DFT results

L12 NbRh₃ by rVV10 → second-order elastic constant C33 380 GPa, second-order elastic constant C44 174 GPa, second-order elastic constant C66 174 GPa
MgAl₂Se₄ (magnesium aluminum selenide) in I4̄2m by GGA-PBEsol → second-order elastic constant C33 48.16 GPa, second-order elastic constant C44 20.11 GPa, VRH Poisson's ratio 0.299
CaRuBN in P4/nmm by GGA-PBEsol → second-order elastic constant C33 295.7 GPa, second-order elastic constant C44 57.50 GPa, VRH Poisson's ratio 0.336, polycrystalline longitudinal sound velocity 6.562 km s⁻¹, transverse acoustic velocity vT in polycrystalline form 3.265 km s⁻¹, Debye temperature ΘD from the average sound velocity 467.8 K
ordered BCl₁.₅I₁.₅ in P6̄ by optPBE-vdW → second-order elastic constant C33 8.36 GPa, second-order elastic constant C44 1.49 GPa, VRH Poisson's ratio 0.296
Ta3Cu2 in I4/mmm by GGA-PBEsol → second-order elastic constant C33 308.9 GPa, second-order elastic constant C44 82.95 GPa, VRH Poisson's ratio 0.336, polycrystalline longitudinal sound velocity 4.499 km s⁻¹, transverse acoustic velocity vT in polycrystalline form 2.234 km s⁻¹, Debye temperature ΘD from the average sound velocity 300.6 K
ordered SnS₀.₂₅Se₁.₅Te₀.₂₅ in P3m1 by rVV10 → second-order elastic constant C33 32.25 GPa, second-order elastic constant C44 8.07 GPa, VRH Poisson's ratio 0.315
intermetallic Hf₅Fe₄Al in P4/mmm by DFT-LDA → second-order elastic constant C33 197.3 GPa, second-order elastic constant C44 67.02 GPa, largest on-site spin moment 0.248 μB, VRH Poisson's ratio 0.344, polycrystalline longitudinal sound velocity 4.495 km s⁻¹, transverse acoustic velocity vT in polycrystalline form 2.189 km s⁻¹
half-Heusler ZrCoSb by revPBE → second-order elastic constant C33 256 GPa, second-order elastic constant C44 65.5 GPa, second-order elastic constant C66 65.5 GPa
ordered TiS₁.₂₅Te₀.₇₅ in P3m1 by r2SCAN+D3(BJ) → second-order elastic constant C33 41.68 GPa, second-order elastic constant C44 7.79 GPa, VRH Poisson's ratio 0.269
intermetallic IrCu₅ in P4/mmm by GGA-PBEsol → second-order elastic constant C33 209.9 GPa, second-order elastic constant C44 111.5 GPa, VRH Poisson's ratio 0.346, polycrystalline longitudinal sound velocity 4.890 km s⁻¹, transverse acoustic velocity vT in polycrystalline form 2.370 km s⁻¹, Debye temperature ΘD from the average sound velocity 347.4 K